First-principles data

Calculations on rhombohedral BiEuSr2O6 in #148 with DFT (r2SCAN) yield a volume of the conventional unit cell (hexagonal axes) of 460.2 Å³ and a number of formula units Z of 3.
With DFT (r2SCAN), we obtain for hexagonal Ga2ZnHf6 in #189 a volume of the conventional unit cell (Z = 1) of 177.0 Å³.
With r2SCAN+rVV10, we obtain for triclinic C11H19ClNNbOSi in #2 a volume of the conventional unit cell (Z = 2) of 695.8 Å³ and a volume per atom of 9.940 Å³.
Calculations on tetragonal BaAg2GeS4 in #121 with DFT (r2SCAN) yield a unit cell volume of 379.5 Å³ and a number of formula units Z of 2.